Simulation summary

With r2SCAN, we obtain for Mn$_2$FeGe (space group P4/mmm, no. 123) a DOS at the Fermi level of 0.59 per eV per atom.